Task: estimate the DFT-PBEsol result for D022 VAl3 (I4/mmm) (-1.6% uniaxial deformation along [110]).
Answer: lowest zone-center optical phonon frequency (negative if imaginary) 222.9 1/cm

Task: estimate the r2SCAN+U result for TlCrVCl6 (C2/m).
Answer: crystal density 3.54 g/cm^3